Ra2SrMoO6 (I4/m) by r²SCAN+U, harmonic => r2SCAN+U vibrational entropy S_vib at 298 K 289 J/(mol K), lowest vibrational frequency among modes that double the unit cell (r2SCAN with Hubbard U, negative for an unstable mode) 43 cm^-1, upper limit over lower limit of the lowest-frequency gap in the r2SCAN+U phonon spectrum (set to 1 without a gap) 1.33, highest zone-centre mode frequency from r²SCAN+U, neglecting LO–TO splitting 785 cm^-1, lowest phonon frequency ω_min in r2SCAN+U (negative if imaginary, otherwise set to 0) 0 cm^-1, lowest ω_opt(Γ) (r2SCAN+U, < 0 if imaginary) 34 cm^-1
Ba2ZnIn4Al3 (P-4m2) by r2SCAN => hull distance 24 meV/atom, atomization energy per atom 2.98 eV/atom, DOS at EF 0.31 per eV per atom, γ_bare 7.3 mJ/(mol K²), D_calc 5.55 g/cm³
InAlVF6 (P312) by r²SCAN+U => S_vib at 50 K 34.2 J/(mol K), S_vib at 100 K 81.0 J/(mol K), S_vib at 200 K 164.7 J/(mol K), S_vib at 298 K 232.2 J/(mol K), S_vib at 600 K 373.5 J/(mol K), S_vib at 1000 K 484.2 J/(mol K)
NdAgSn (P63mc) by r2SCAN (remark: 4f levels left out) => hull distance 0.0 meV/atom, DOS at EF 0.13 per eV per atom, γ_bare 0.90 mJ/(mol K²), D_calc 8.09 g/cm³, spin-orbit-corrected formation energy per atom -0.694 eV/atom
FeCoPd3 (P21/m) by r2SCAN => hull distance 62 meV/atom, atomization energy per atom 4.41 eV/atom, DOS at EF 0.60 per eV per atom, γ_bare 7.10 mJ/(mol K²), D_calc 10.48 g/cm³
Cr3FeAs4 (P2/m) by r2SCAN => hull distance 33 meV/atom, atomization energy per atom 3.62 eV/atom, DOS at EF 0.28 per eV per atom, γ_bare 5.36 mJ/(mol K²), D_calc 6.38 g/cm³
Ni3Ga4 by r2SCAN => volume change relative to the constituent elements -15.85 %, heat of formation -275.80 kJ/mol, formation energy relative to competing phases 7.56 kJ/mol, Young's modulus (Y) 203.500 GPa, modulus of hydrostatic compression 154.2 GPa, polycrystalline shear modulus 79.5 GPa
Ag3Bi3SnS8 (R-3m) by r2SCAN => heat capacity at constant volume (50 K) 158 J/(mol K), heat capacity at constant volume (100 K) 264 J/(mol K), heat capacity at constant volume (200 K) 338 J/(mol K), heat capacity at constant volume (298 K) 357 J/(mol K), heat capacity at constant volume (600 K) 369 J/(mol K), heat capacity at constant volume (1000 K) 372 J/(mol K)
CaBi2TiO6 (R3) by r2SCAN => heat capacity at constant volume (50 K) 45 J/(mol K), heat capacity at constant volume (100 K) 96 J/(mol K), heat capacity at constant volume (200 K) 170 J/(mol K), heat capacity at constant volume (298 K) 204 J/(mol K), heat capacity at constant volume (600 K) 236 J/(mol K), heat capacity at constant volume (1000 K) 244 J/(mol K)
KTa3O8 (P21/c) by r²SCAN, quasi-harmonic to first order, at constant pressure, with the electrons' part, if any => r2SCAN-calculated heat capacity Cp at room temperature 229 J/(mol K)
RhBiSe (001) (P213), 6.3 Å thick by PBEsol+DMFT => Sommerfeld parameter γ 3.219 mJ/(mol K²)
La3Ag4Ga4 (Immm) by r2SCAN => hull distance 74 meV/atom, atomization energy per atom 3.63 eV/atom, DOS at EF 0.69 per eV per atom, γ_bare 17.9 mJ/(mol K²), D_calc 7.42 g/cm³